Task: estimate the r²SCAN+rVV10 result for CePb3Na2Se6 [C2/m].
Answer: energy above hull 4 meV/atom, cohesive energy 3.84 eV/atom, density 6.47 g/cm³ and formation energy with spin-orbit coupling -1.107 eV/atom

Q: What does HSE06 give for ScIn(BO3)2 [R-3]?
A: The calculated least direct gap is 6.29 eV.

Task: estimate the r²SCAN+rVV10 result for amorphous Si0.13Sb0.24Te0.63 (remark: a learned potential made the glass).
Answer: density 5.261 g/cm³, Young's modulus 18.905 GPa, mean coordination 2.600, mean bond length 2.745 Å and formation energy 0.004 eV/atom

Q: What does PET-MAD-S 1.6 (machine-learned potential) give for Sc2N [P6_3mc]?
A: The bulk modulus is 91 GPa.